- rhombohedral ZnCd4S4Se (R3m): DFT (PBEsol) volume of the unit cell (hexagonal axes) 726.5 Å³, number of formula units Z 3
- Pd5Cu2Au4 (C2/m): DFT (r2SCAN) conventional cell volume (22 atoms) 336.6 Å³
- LaCO (C2/m): DFT (LDA) volume of the conventional unit cell (Z = 4) 197.4 Å³
- monoclinic PuUSr2N4 (P2/m): DFT (r2SCAN) cell volume V (Z = 1) 132.9 Å³
- trigonal Sn2In3Au4Sb (P3m1): DFT (PBEsol) unit cell volume 233.7 Å³, number of formula units Z 1
- rhombohedral ThCe3K4S8 (R-3m): r2SCAN+rVV10 conventional cell volume (hexagonal axes) 1329 Å³, number of atoms in the cell 48
- tetragonal Al2NbTi9 (P4/mmm): DFT (r2SCAN) cell volume (Z = 1) 202.7 Å³
- α-cristobalite SiO2 (P41212): DFT (r2SCAN) unit cell volume 172.0 Å³, number of atoms in the cell 12
- chalcopyrite cadmium tin arsenide (I-42d): r2SCAN+rVV10 cell volume 447.4 Å³, number of atoms in the cell 16, volume per atom 27.96 Å³
- monoclinic InYC3N6 (Cm): DFT (PBEsol) cell volume V 265.5 Å³, number of formula units Z 2, volume per atom 12.07 Å³
- Heusler AlZrPd2 (Fm-3m): revPBE conventional cell volume 273.8 Å³, number of formula units Z 4
- LuLaO2 (R-3m): r2SCAN+D4 unit-cell volume (hexagonal axes) 179.1 Å³, number of formula units Z 3
- monoclinic Zn2Si2As3P (C2): HSEsol unit cell volume 327.2 Å³, number of atoms in the cell 16, volume per atom 20.45 Å³
- BaLaCuO4 (I4mm): MACE-MPA-0 (machine-learned potential) volume of the conventional unit cell 205.2 Å³, number of formula units Z 2, volume per atom 14.66 Å³
- trigonal CdHgSe2 (P3m1): MACE-MPA-0 (machine-learned potential) unit-cell volume 122.8 Å³, number of atoms in the cell 4, volume per atom 30.69 Å³
- CeMn3Cr4O12 (Im-3): r2SCAN+U cell volume V (Z = 2) 407.2 Å³, volume per atom 10.18 Å³
- zircon-type scandium phosphate (I4_1/amd): r2SCAN0 cell volume (24 atoms) 247.7 Å³
- trigonal Hf3SrBa2O9 (P-3m1): SevenNet-l3i5 (machine-learned potential) conventional cell volume (15 atoms) 219.5 Å³, volume per atom 14.63 Å³
- orthorhombic W2Ti3O12 (Pbcn): DFT (r2SCAN) unit cell volume 1117 Å³, number of atoms in the cell 68, volume per atom 16.43 Å³
- tetragonal CrW2V5 (I4/mmm): DFT (r2SCAN) unit cell volume 219.8 Å³, number of formula units Z 2, volume per atom 13.74 Å³
- zinc-blende ScN (F-43m): DFT (r2SCAN) cell volume V (8 atoms) 115.6 Å³
- monoclinic Hf3Co2Si4 (C2/m): DFT (r2SCAN) unit cell volume (18 atoms) 266.6 Å³
- orthorhombic Al2Ag3Ni2Cu (Pmm2): hybrid DFT (HSE06) unit cell volume 113.3 Å³, number of formula units Z 1
- tetragonal W2Si3C5 (I-4m2): DFT (r2SCAN) unit cell volume 228.5 Å³, number of formula units Z 2
- AlB2-type yttrium diboride (P6/mmm): vdW-DF-cx unit-cell volume (3 atoms) 35.88 Å³
- tetragonal InSi2SbO8 (I-4m2): PET-MAD-S 1.6 (machine-learned potential) cell volume (24 atoms) 256.8 Å³
- cubic GeC7 (P-43m): MACE-MPA-0 (machine-learned potential) conventional cell volume 56.72 Å³, number of formula units Z 1
- monoclinic InSc3N4 (P2_1/m): PET-OMat-S+D3(BJ) (machine-learned potential) unit cell volume 185.4 Å³, number of formula units Z 2
- rhombohedral BaGe7P12 (R-3): r2SCAN+rVV10 unit-cell volume (hexagonal axes, Z = 3) 1289 Å³, volume per atom 21.48 Å³
- In3GaO6 (R3): SevenNet-0 (machine-learned potential) volume of the unit cell (hexagonal axes) 372.4 Å³, number of formula units Z 3
- CaSiSbP (I212121): DFT (r2SCAN) volume of the conventional unit cell (16 atoms) 419.0 Å³, volume per atom 26.19 Å³
- monoclinic NpYBa2S6 (P2_1/c): r2SCAN+rVV10 unit-cell volume (20 atoms) 542.4 Å³, volume per atom 27.12 Å³